DFT results

Crystal  Symmetry  System  Functional  Remark  Result
GdInTeSe  R3m  -  r²SCAN+rVV10 shifted to the HSE06 gap  -  refractive index in the long-wavelength limit 3.13; electronic dielectric constant 9.82; refractive index at 589 nm 3.81; optical birefringence (λ → ∞) 0.159; double refraction for 589 nm light 0.325; direct-transition absorption onset at α = 1 × 10⁴ cm⁻¹ 1.66 eV
HfAlOxNy glass (Hf:Al = 58:42, O:N = 65:35)  -  -  r²SCAN+rVV10  a learned potential made the glass; this method failed its lab check; its conductivities tend to be low  AF thermal conductivity at 100 K 0.355 W/mK; AF thermal conductivity at 150 K 0.510 W/mK; AF thermal conductivity at 200 K 0.637 W/mK; AF thermal conductivity at 250 K 0.734 W/mK; AF thermal conductivity at 400 K 0.902 W/mK; AF thermal conductivity at 500 K 0.957 W/mK
C24H26N2O14Zn2  P-1  -  r²SCAN+rVV10  -  E_form -0.52 eV/atom
Hf7ZrO16  P-1  F on O's site, site 2i at 0.24 0.95 0.36  r²SCAN with HSE06 band edges  further charges may be stable  no-phonon line energy for hole trapping by the defect in charge state 0 4.83 eV; reorganisation energy λ for hole capture by a centre of charge 0 0.83 eV; mean phonon energy E_ph for capture of a hole by the 0 charge state 72 meV; HR factor S, lower limit (h⁺ capture, charge state 0) 11.6; classical NMP hole-capture barrier (initial charge state 0) 4.82 eV; PL band maximum ħω_max for radiative capture of a VBM hole in charge state 0 4.00 eV
AgCu2SnF8  C2/m  -  r²SCAN+U  -  electric field gradient V_zz at Ag -9.38 ×10²¹ V/m²; (V_xx − V_yy)/V_zz at the Ag site 0.60; electric field gradient V_zz at Cu 10.1 ×10²¹ V/m²; (V_xx − V_yy)/V_zz at the Cu site 0.25; Cu quadrupolar coupling magnitude 53.6 MHz; max. NQR freq. (Cu) 27.1 MHz
CaYIn2  P4/mmm  -  r2SCAN  -  ρ × λ (worst axis) 17.6 ×10⁻¹⁶ Ω m²
Ca2AcPaSb4  P2/m  -  r²SCAN+rVV10  -  hole mass 7° off [101] 0.20 m_e; m_h* along b 0.95 m_e; hole mass 9° off [10−1] 2.5 m_e
BaMgNa2V2O8  P-3  -  r²SCAN+D3(BJ)-ATM  -  average volume per atom 13.1 Å^3/atom
Ba2MgMoO6  Fm-3m  (111) surface  r2SCAN  -  E_surf 1.22 J m⁻²
Sc2MgRh4Ga  P4/mmm  -  r2SCAN  -  bulk resistivity at room temperature 7.8 μΩ cm
Ti5Fe  C2/m  -  SevenNet-l3i5 (machine-learned potential)  -  average volume per atom 15.8 Å^3/atom
Sc9Al  P-6m2  -  r2SCAN  the magnetic order is undecided  highest magnetic moment on any atom 0.45 μ_B; saturation magnetisation μ_0M_s 0.29 T; unsigned degree of spin polarisation at E_F 9 %; ferromagnetic stabilization energy relative to the lowest competing magnetic order 0.0 meV per magnetic atom